With vdW-DF2, we obtain for SnReS3Se [P3m1] an E<sub>f</sub> of -0.17 eV per atom.

Calculations on Li2YBiTe4 [P2/m] with rev-vdW-DF2 yield an E<sub>f</sub> of -0.97 eV per atom.

With DFT-r2SCAN, we obtain for La<sub>2</sub>CuZn [Fm-3m] an E<sub>f</sub> of -0.20 eV per atom.

Calculations on MnNp<sub>2</sub>Cl<sub>8</sub> [C2/m] with r2SCAN+U+rVV10 yield an E<sub>f</sub> of -2.18 eV per atom.

Calculations on CoNiBe<sub>3</sub> [I4mm] with DFT-r2SCAN yield an E<sub>f</sub> of -0.31 eV per atom.

Calculations on Y<sub>2</sub>Pt<sub>6</sub>B [P-3m1] with DFT-r2SCAN yield an E<sub>f</sub> of -1.00 eV per atom.

Calculations on PbB<sub>2</sub>S<sub>4</sub> [I422] with MACE-MPA-0 (machine-learned potential) yield an E<sub>f</sub> of -0.48 eV per atom.

Calculations on RbBO2 [R-3c] with revPBE+D3 yield an E<sub>f</sub> of -2.25 eV per atom. In experiments on RbBO2 (R-3c), the formation enthalpy is -971 kJ/mol (298 K).

With DFT-r2SCAN, we obtain for SrPt<sub>2</sub>S<sub>3</sub> [P4<sub>1</sub>2<sub>1</sub>2] an E<sub>f</sub> of -1.10 eV per atom.

With r2SCAN+rVV10, we obtain for MnSbF<sub>9</sub> [P-3] an E<sub>f</sub> of -2.50 eV per atom.

Calculations on CsBa<sub>2</sub>Cr<sub>2</sub>F<sub>11</sub> [I4/mmm] with r2SCAN+U yield an E<sub>f</sub> of -3.56 eV per atom.

Calculations on Y2ZrRh3 [P-3m1] with DFT (LDA) yield an E<sub>f</sub> of -0.79 eV per atom.

With DFT-r2SCAN, we obtain for Am2BN2I [P21/m] an E<sub>f</sub> of -1.32 eV per atom.

Calculations on FeCo<sub>8</sub> [I4/mmm] with DFT-r2SCAN yield an E<sub>f</sub> of -0.01 eV per atom.

Calculations on Au<sub>5</sub>SnGe [P4/mmm] with DFT-r2SCAN yield an E<sub>f</sub> of 0.06 eV per atom.

Calculations on MgCd<sub>2</sub>BeSSe<sub>3</sub> [Pm] with DFT-PBEsol yield an E<sub>f</sub> of -0.73 eV per atom.

Calculations on LiPaN<sub>2</sub> [I4<sub>1</sub>/amd] with DFT-r2SCAN yield an E<sub>f</sub> of -1.61 eV per atom.

With optB88-vdW, we obtain for InCl<sub>3</sub> [C2/m] an E<sub>f</sub> of -1.32 eV per atom. Experimentally, InCl3 (C2/m) has a formation enthalpy of -128.4 kcal/mol, or -1.392 eV/atom (298 K).

With SevenNet-l3i5 (machine-learned potential), we obtain for BaMg<sub>2</sub>LaFe [P4/mmm] an E<sub>f</sub> of 0.16 eV per atom.

With r2SCAN+rVV10, we obtain for AuAsTe [P-1] an E<sub>f</sub> of 0.01 eV per atom.

With DFT-r2SCAN, we obtain for CaTeO4 [P2/c] an E<sub>f</sub> of -1.93 eV per atom.

With DFT-HSE06, we obtain for Li3Ba2NbN4 [Pnnm] an E<sub>f</sub> of -0.75 eV per atom.

With r2SCAN+rVV10, we obtain for cinnabar-type HgSe an E<sub>f</sub> of -0.25 eV per atom. In the lab, HgSe (α, F-43m) shows a formation enthalpy of -0.311 eV/atom (298.15 K, third-law evaluation, gas flow vapour pressure).

Calculations on Ta5Co [C2/m] with DFT-r2SCAN yield an E<sub>f</sub> of -0.04 eV per atom.